DFT results

We ran rMGGAC on α-TeO2 in P41212 (-1% biaxial strain in the (110) plane) and found that its theoretical band gap is 3.67 eV. Experimentally, unstrained TeO2 (α, P41212) has an optical gap of 3.75 eV.